DFT results

Within LDA, dibismuth triselenide (Bi2Se3) (space group Pnma, no. 62) is found to have a volume of the unit cell of 528.9 Å³ and a number of formula units Z of 4.